First-principles data

[DFT (PBEsol)] Ca₂MgTe₃ (P3̄m1, no. 164): Cp at 300 K = 147.78 J/(mol K), entropy (298.15 K) = 242.58 J/(mol K), n_avg (long-wavelength limit, mean over directions) = 2.725, birefringence Δn (ne − no) = 0.005
[PBEsol+DMFT] HfTa₅Mn₆ (Cmmm, no. 65), (010) surface, 6.5 Å thin film: Sommerfeld parameter γ = 58.15 mJ/(mol K²)
[DFT (r2SCAN)] LiMgAl3H12 (P21/c): vibrational entropy at 50 K = 17 J/(mol K), vibrational entropy at 100 K = 56 J/(mol K), vibrational entropy at 200 K = 139 J/(mol K), vibrational entropy at 298 K = 214 J/(mol K), vibrational entropy at 600 K = 394 J/(mol K), vibrational entropy at 1000 K = 566 J/(mol K)
[DFT (r2SCAN)] Y₃RhPt₂InGe₂ (Amm2, no. 38): distance to the convex hull = 51 meV per atom, crystal binding energy relative to isolated atoms = 5.46 eV/atom, total density of states (TDOS) at EF = 0.43 per eV per atom, band value of the electronic specific heat coefficient = 9.00 mJ/(mol K²), density = 9.44 g/cc, spin-orbit-corrected formation energy per atom = -1.077 eV/atom
[DFT (r2SCAN)] YNbSi (I4/mmm, no. 139): distance to the convex hull = 39 meV per atom, crystal binding energy relative to isolated atoms = 5.75 eV/atom, total density of states (TDOS) at EF = 0.63 per eV per atom, band value of the electronic specific heat coefficient = 4.44 mJ/(mol K²), density = 5.61 g/cc
[DFT (r2SCAN)] RuGe (Pm3̄m, no. 221): Cp at 300 K = 47.74 J/(mol K), entropy (298.15 K) = 61.64 J/(mol K)
[r2SCAN+rVV10] Al₃AsSe₃ (Cm, no. 8): Cv(50 K) = 46.2 J/(mol K), Cv(100 K) = 90.3 J/(mol K), Cv(200 K) = 137.9 J/(mol K), Cv(298 K) = 155.4 J/(mol K), Cv(600 K) = 169.4 J/(mol K), Cv(1000 K) = 172.9 J/(mol K)
[r2SCAN+rVV10] Sr3Rh2Sb3 (Cmcm): distance to the convex hull = 50 meV per atom, crystal binding energy relative to isolated atoms = 4.15 eV/atom, total density of states (TDOS) at EF = 0.58 per eV per atom, band value of the electronic specific heat coefficient = 10.96 mJ/(mol K²), density = 6.58 g/cc, spin-orbit-corrected formation energy per atom = -0.913 eV/atom